Simulation summary

According to DFT-PBEsol, CaAuPb2 in P4/nmm, tetragonal has a unit cell volume of 205.2 Å³, a number of formula units Z of 2 and a volume per atom of 25.65 Å³.

According to GFN1-xTB (tight binding), SnSi2Ge2 in Cm, monoclinic has a unit cell volume of 492.8 Å³ and a number of formula units Z of 4.

At the r2SCAN+rVV10 level, Rb2SbCl6 in Fm-3m, cubic shows a unit cell volume (Z = 4) of 1016 Å³.

According to DFT-r2SCAN, Y6CSe2S3 in C2/m, monoclinic has a unit cell volume of 517.2 Å³ and a number of formula units Z of 2.

According to DFT-r2SCAN, BaSrPdO3 in C2/m, monoclinic has a unit cell volume of 390.5 Å³ and a number of formula units Z of 4.

At the DFT-PBEsol level, AlLuO3 in P3m1, trigonal shows a unit cell volume of 58.31 Å³ and a number of formula units Z of 1.

According to DFT-PBE, phenakite (beryllium silicate) has a unit cell volume (hexagonal axes, Z = 18) of 1139 Å³.

At the DFT-r2SCAN level, Mg2CdO3 in Immm shows a unit cell volume (12 atoms) of 128.4 Å³.